r2SCAN+U predicts that MgCr2O2(PO4)2 (P-1) has a volume of the conventional unit cell of 162.0 Å³ and a number of atoms in the cell of 15.